Computed values

CoMo2Si2 (C2/m) by r2SCAN => unit-cell volume (Z = 4) 263.1 Å³
BeCd2STe2 (I-4m2) by LDA => volume of the unit cell 308.0 Å³, number of atoms in the cell 12